DFT results

Task: estimate the MS-B86bl result for Ga<sub>2</sub>S<sub>3</sub> (R-3m).
Answer: calculated lowest direct band-gap energy E<sub>dir</sub> 0.867 eV
When Ga2S3 (Cc) is measured, the band gap is 2.8 eV.

Task: estimate the HSE06 hybrid DFT result for La4Si3O12 (I-43d).
Answer: calculated direct band gap 6.44 eV

Q: What does DFT (PBEsol) give for zinc-blende MnN (F-43m)?
A: The modulus of rigidity is 33 GPa and the Young modulus is 95 GPa.

Task: estimate the r2SCAN+rVV10 with HSE06 band edges result for the point defect F<sub>O</sub> in alpha-V<sub>2</sub>O<sub>5</sub> (Pmmn) (site 4e at 0.25 0.1 0.49).
Answer: number of unpaired electrons (q = +1) 0.00 and number of unpaired electrons (q = 0) 1

Task: estimate the r2SCAN meta-GGA result for CuYCaS<sub>3</sub> (Pnma).
Answer: splitting of the top two valence bands 0.08 eV

Task: estimate the an independent-particle absorption spectrum (r2SCAN, shifted to HSE06's gap) result for GaN<sub>5</sub> (Cm).
Answer: calculated optical absorption edge minus bandgap 0.27 eV, birefringence (λ = 589 nm) 0.322 and n(589 nm) 1.82

Task: estimate the r2SCAN meta-GGA result for CuNi<sub>3</sub>U<sub>2</sub>Si<sub>4</sub> (P-4m2).
Answer: Fermi-level DOS including spin-orbit effects 0.63 per eV per atom

Task: estimate the r2SCAN+rVV10, harmonic result for In<sub>2</sub>SbAs (P-4m2).
Answer: DFT (r2SCAN) frequency of the lowest-lying period-doubling lattice mode (imaginary taken as negative) 35 cm^-1, r2SCAN wavenumber of the highest optical mode at Γ excluding the non-analytical term 202 cm^-1, lowest zone-centre optical mode frequency calculated with r2SCAN (negative if imaginary) 44 cm^-1, phonon DOS centroid (r2SCAN) 131 cm^-1, r2SCAN zero-point vibrational energy 24.3 meV atom⁻¹ and r2SCAN first phonon gap ω<sub>top</sub>/ω<sub>bottom</sub> (no gap = 1) 1

Task: estimate the r2SCAN meta-GGA result for AlAuPtSc (F-43m).
Answer: average volume per atom 16.8 A^3/atom

Task: estimate the r2SCAN+U shifted to the HSE06 gap result for AgMo<sub>3</sub>O<sub>16</sub>P<sub>3</sub> (P-1).
Answer: calculated energy difference ΔE (absorption onset minus band gap) 0.09 eV, photon energy hν at the 10 per micron onset of direct absorption 3.84 eV, 589 nm absorption coefficient due to k-conserving transitions 0.00 per μm and maximum theoretical PV efficiency for a 0.5-micrometer-thick absorber (direct absorption only) 13.2 %

Q: What does r2SCAN meta-GGA give for In<sub>5</sub>P<sub>2</sub>As<sub>2</sub>Sb (Imm2)?
A: The bulk elastic modulus is 58 GPa.

Task: estimate the DFT-LDA result for ScPbIO6 (P312).
Answer: reflectivity at 589 nm 17.27 %, n(589 nm) 2.420, 589 nm extinction coefficient 0.075, n(193 nm) 2.202 and 193 nm extinction coefficient 1.264

Q: What does r2SCAN meta-GGA give for Sc<sub>6</sub>SbO<sub>12</sub> (R-3)?
A: The root-mean-square displacement of Sc along one axis at 298 K is 0.079 Å, the root-mean-square displacement of Sb along one axis at 298 K is 0.055 Å and the root-mean-square displacement of O along one axis at 298 K is 0.084 Å.

Task: estimate the r2SCAN meta-GGA result for Mg<sub>3</sub>N<sub>2</sub> (R-3c).
Answer: ρ 2.80 g/cm^3, ΔE vs. competing phases 56 meV atom⁻¹ and cohesion energy 3.81 eV atom⁻¹
In experiments on Mg3N2 (Ia-3), the cohesive energy is 442.96 kcal/mol, or 3.8417 eV per atom (enthalpy of atomisation at 298.15 K). In experiments on Mg3N2 (cubic, Ia-3), the density is 2.71 g/cm³ (298 K).

Q: What does r2SCAN meta-GGA give for PtRh<sub>5</sub>W<sub>2</sub> (Amm2)?
A: The ε<sub>2</sub> at 0.5 eV excluding the intraband (Drude) term is 63, the ε<sub>2</sub> at 0.75 eV excluding the intraband (Drude) term is 45, the ε<sub>2</sub> at 1 eV excluding the intraband (Drude) term is 40, the ε<sub>2</sub> at 1.25 eV excluding the intraband (Drude) term is 34, the ε<sub>2</sub> at 1.5 eV excluding the intraband (Drude) term is 39 and the ε<sub>2</sub> at 2 eV excluding the intraband (Drude) term is 46.

Task: estimate the r2SCAN meta-GGA result for Mg<sub>4</sub>NF<sub>5</sub> (C2/m).
Answer: principal EFG component V<sub>zz</sub> at the N site -1.35 ×10²¹ V/m², quadrupole asymmetry parameter for nitrogen 0.49, magnitude of e²qQ/h at the N site 0.669 MHz and highest ν<sub>NQR</sub>(N) 0.584 MHz

Task: estimate the r2SCAN+rVV10 result for P41212 SiO2(100) on P21/c NdSe2(100).
Answer: shortest nearest-neighbor distance across the interface 2.16 Å

Q: What does r2SCAN meta-GGA give for inverse spinel SnZn<sub>2</sub>O<sub>4</sub> (Imma)?
A: The ΔE<sub>f</sub> is -1.72 eV atom⁻¹.

Task: estimate the r2SCAN meta-GGA result for V3Se3S (Cm) (remark: doubtful: the cells may be in different spin or electronic states, so their differences needn't come from the stated change).
Answer: net magnetic moment μ 1.00 μ_B/atom

Q: What does r2SCAN meta-GGA give for Bi<sub>2</sub>RuHf<sub>6</sub> (P-62m)?
A: The σ<sub>abs</sub>/V for a small spherical nanoparticle in water at λ = 400–700 nm is 13 μm²/μm³ and the σ<sub>abs</sub>/V for a small spherical nanoparticle in water at λ = 700–1350 nm is 4.8 μm²/μm³.

Task: estimate the r2SCAN+U result for pyrochlore Hf<sub>2</sub>Ce<sub>2</sub>O<sub>7</sub>.
Answer: energy above the ground-state hull 0.0 meV atom⁻¹ and ρ 8.09 g/cm^3

Task: estimate the r2SCAN meta-GGA result for MgZnAl (Imma).
Answer: nearest-neighbour spacing d(Zn–Zn) 2.60 Å, first-neighbor distance r(Zn–Al) 2.63 Å and first-neighbor distance r(Mg–Zn) 3.02 Å

Q: What does PET-OMat-S (machine-learned potential) give for SnCaN2 (I-42d) (remark: doubtful: it relaxed to a cell whose proportions differ from the given one's by over 8%)?
A: The minimum optical phonon frequency ω<sub>min</sub> at the Γ point (imaginary modes negative) is 156.9 cm^-1.

Task: estimate the r2SCAN meta-GGA result for ZnIr<sub>5</sub>Ru<sub>4</sub> (P4/mmm).
Answer: Fermi-level DOS including spin-orbit effects 0.79 per eV per atom and SOC-corrected cohesive energy 5.85 eV atom⁻¹

Task: estimate the r2SCAN+rVV10 result for C<sub>16</sub>H<sub>12</sub>CuN<sub>8</sub> (C2/c).
Answer: energy above the ground-state hull 270 meV atom⁻¹, cohesion energy 5.14 eV atom⁻¹ and ρ 1.58 g/cm^3

Q: What does r2SCAN+rVV10 give for Sn<sub>2</sub>S<sub>3</sub> (P2<sub>1</sub>/m)?
A: The calculated energy gap is 0.55 eV.
Experiment gives Sn2S3 (Pnma) a band gap of 1.09 eV.

Q: What does r2SCAN meta-GGA give for CuLaBaS<sub>3</sub> (Pnma)?
A: The phonon free energy at 50 K is 29 meV atom⁻¹, the phonon free energy at 100 K is 25 meV atom⁻¹, the phonon free energy at 200 K is 4 meV atom⁻¹, the phonon free energy at 298 K is -27 meV atom⁻¹, the phonon free energy at 600 K is -166 meV atom⁻¹ and the phonon free energy at 1000 K is -411 meV atom⁻¹.

Task: estimate the r2SCAN meta-GGA result for Nb<sub>3</sub>S (I-42m).
Answer: principal EFG component V<sub>zz</sub> at the S site -1.03 ×10²¹ V/m², quadrupole asymmetry parameter for sulfur 0.85, magnitude of e²qQ/h at the S site 1.73 MHz and highest ν<sub>NQR</sub>(S) 0.961 MHz

Q: What does BLYP give for the (0001) surface of Nb2Co3Zn2 (R-3m) (19.0 Å film)?
A: The work function Φ is 3.42 eV.

Q: What does r2SCAN meta-GGA give for Zn<sub>3</sub>Pt<sub>4</sub>ScLa<sub>2</sub> (P-4m2)?
A: The 5d orbital population per La atom (occupied states) is 2.2, the band center ε_5d − E<sub>F</sub> of occupied La states is -2.81 eV, the 4f orbital population per La atom (occupied states) is 0.2, the band center ε_4f − E<sub>F</sub> of occupied La states is -2.23 eV, the 3d orbital population per Sc atom (occupied states) is 1.8 and the band center ε_3d − E<sub>F</sub> of occupied Sc states is -2.49 eV.

Task: estimate the r2SCAN meta-GGA result for WLi<sub>2</sub>O<sub>4</sub>-I.
Answer: self-trapping energy of the electron polaron 1.08 eV, self-trapped electron level depth 2.42 eV and depth of the small electron polaron state localised on tungsten 2.42 eV

Q: What does HSE06 hybrid DFT give for NiAs-type SnCu (P63/mmc) (-1% biaxial strain in the (0001) plane)?
A: The density of states N(E) averaged over approximately E<sub>F</sub> ± 0.2 eV is 0.267 states/eV per atom, the average Fermi velocity is 13.31 10⁵ m/s, the E(ε) − E(0) is 2.374 meV atom⁻¹ and the half-trace of the in-plane stress tensor (compression negative) is -1.930 GPa.